Q: What does DFT-r2SCAN give for amorphous As35Ge34S31 (remark: a learned potential made the glass)?
A: The static dielectric constant is 14.811.

Task: estimate the DFT-r2SCAN result for Ag₂MgGeO₄ [I4̄].
Answer: highest phonon frequency 786 cm-1, highest longitudinal phonon frequency at gamma 786 cm-1, mean phonon frequency 318 cm-1, Debye temperature of the mean phonon frequency 611 K, widest phonon gap 196 cm-1 and zero point energy 59.2 meV/atom

Q: What does DFT-r2SCAN give for kesterite-type copper zinc germanium sulfide?
A: The energy above hull is 0.0 meV/atom, the cohesive energy is 3.69 eV/atom and the density is 4.41 g/cm³.
In the lab, Cu2ZnGeS4 (orthorhombic wurtz-stannite, Pmn21) shows a density of 4.37 g/cm³ (observed).

Q: What does DFT-r2SCAN give for Cu₂In₂O₅ [Pna2₁]?
A: The bulk over shear modulus is 2.50, the longitudinal sound speed is 5.74 km/s, the transverse sound speed is 2.93 km/s, the mean sound speed is 3.28 km/s, the Debye temperature is 428 K and the minimum lattice thermal conductivity is 1.2 W/(m K).

Q: What does r2SCAN+rVV10 give for TaTe₄I [P1̄]?
A: The nearest neighbours (Te–Te) is 2.81 Å, the nearest neighbours (Ta–Te) is 2.85 Å and the nearest neighbours (Te–I) is 3.16 Å.

Task: estimate the DFT-r2SCAN result for MnAlGe [Pnma].
Answer: quadrupole coupling size (Al) 6.00 MHz, highest NQR line (Al) 1.79 MHz, field gradient Vzz (Ge) 4.41 ×10²¹ V/m², field gradient's asymmetry (Ge) 0.98, quadrupole coupling size (Ge) 20.9 MHz and highest NQR line (Ge) 3.19 MHz

Task: estimate the rev-vdW-DF2 result for PtNi₂Te₃Se₂S [P1].
Answer: formation energy -0.31 eV/atom

Task: estimate the DFT-HSE06 result for Fe2MnSb [Fm-3m].
Answer: theoretical band gap 0.00 eV

Task: estimate the DFT-PBEsol result for Ni₃Sb [I4/mmm].
Answer: lowest optical phonon at the zone centre (negative if imaginary) 155.0 cm⁻¹, resistivity from phonons at 300 K (in the basal plane) 15.09 μΩ cm, resistivity from phonons at 300 K (along c) 10.84 μΩ cm, electron-phonon coupling constant λ 0.263 and electrons' mean free path at 300 K 6.342 nm

Task: estimate the DFT-r2SCAN result for KTaO₃ (KTO) [Pm3̄m].
Answer: theoretical band gap 2.63 eV
In experiments on it, the band gap is 3.4 eV.

Q: What does DFT-r2SCAN give for Mn₃RuPt₁₂ [P4/mmm]?
A: The states at the Fermi level is 0.72 per eV per atom.

Q: What does GAM give for Rb2AuBr [R-3m] (remark: without LO-TO splitting)?
A: The highest zone-center phonon is 85 cm-1.